GGA-PBEsol gives Mg2LaNi [Cmcm] a unit cell volume of 345.6 Å³ and a number of formula units Z of 4.

MACE-MPA-0 (machine-learned potential) gives BT2 [Pnma] a unit cell volume of 458.5 Å³, a number of formula units Z of 4 and a volume per atom of 14.33 Å³.

GGA-PBEsol gives TlAgI2 [P4/mmm] a unit cell volume (4 atoms) of 120.9 Å³ and a volume per atom of 30.22 Å³.

r2SCAN meta-GGA gives CsFeS₂ [Immm] a unit cell volume (16 atoms) of 474.0 Å³.

GGA-PBEsol predicts that Ga2PSb [Pmc21] has a conventional cell volume (8 atoms) of 191.8 Å³ and a volume per atom of 23.98 Å³.

DFT-LDA gives InAl2F9 [P4/mmm] a conventional cell volume of 164.1 Å³ and a number of formula units Z of 1.

r2SCAN+rVV10 predicts that LiSi₃As₃ [Pnma] has a unit cell volume of 1291 Å³ and a number of atoms in the cell of 56.

GGA-PBEsol gives Y₂SnC [P6₃/mmc] a unit-cell volume (Z = 2) of 174.4 Å³ and a volume per atom of 21.80 Å³.